r2SCAN meta-GGA gives Y6NiSn2 (space group P-62m) a saturation magnetization of 0.17 T and a spin polarization at the Fermi level of 57 %.
HSE06 hybrid DFT predicts that a silicon-on-gallium substitution (SiGa) in GaAl3Sb4 (space group Pm) (1 out of 4) has a calculated widest band gap in the vicinity of the Fermi level of 0.911 eV and a calculated HOMO-LUMO gap of 0.000 eV.
r²SCAN+SOC gives Cd3Zn2TeSe4 (space group Imm2) (remark: The undoped crystal's own electrons and holes change the coefficient by 10 μV/K or more up to 10¹⁸ per cm³ at 900 K, and the second set's often at heavier doping and lower temperature too. Those values hang on the gap, and on giving electrons and holes the same relaxation time. r2SCAN usually makes a gap too narrow. HSE06 gives these bands a gap of 1.21 eV) a thermoelectric power of the undoped crystal parallel to the a axis at 600 K of -97 μV/K, a thermoelectric power of the undoped crystal parallel to the a axis at 900 K of -47 μV/K, an intrinsic Seebeck coefficient along the b axis at 600 K of -735 μV/K, an intrinsic Seebeck coefficient along the b axis at 900 K of -516 μV/K, an undoped c-axis Seebeck coefficient at 600 K of -620 μV/K and an undoped c-axis Seebeck coefficient at 900 K of -437 μV/K.
r²SCAN+SOC predicts that YWN3 (space group R3c) has a thermoelectric power of the undoped crystal parallel to the a axis at 900 K of -376 μV/K and an undoped c-axis Seebeck coefficient at 900 K of -437 μV/K.
r2SCAN meta-GGA gives Mg2Zr3Rh3 (space group P63/mcm) an absolute value of the nuclear quadrupole coupling constant of zirconium of 19.2 MHz, a position of the highest-frequency peak in the zirconium NQR spectrum of 5.76 MHz, a main component Vzz of the EFG tensor at Rh of -5.68 ×10²¹ V/m² and an EFG asymmetry (Rh) of 0.06.
r²SCAN shifted to the HSE06 gap predicts that PbAl2Sb2O7 (space group R32) has a n∞ of 1.94, an electronic part of the relative permittivity (εel) of 3.78, an index of refraction at 589 nm of 2.00, a long-wavelength Δn of 0.076, an optical anisotropy Δn (589 nm) of 0.088 and an Abbe number Vd of 23.
r2SCAN meta-GGA predicts that IrPt3Sb8 (space group R-3) has a free-carrier plasma energy without interband screening of 3.13 eV, a lowest volume plasmon energy Ep of 17.58 eV, a solar absorptance αs (opaque) of 49 %, a visible light transmittance of a 10 nm film of 14 %, a spectral width of the indefinite-permittivity range of 0.00 eV and an average imaginary part of the interband relative permittivity (800–2500 nm) of 12.
r²SCAN+rVV10 predicts that P63/mmc C(0001) on Fm-3m Cs2PbCl6(111) (remark: this method failed a lab check: work of separation) has a work of separation of 0.307 J/m2.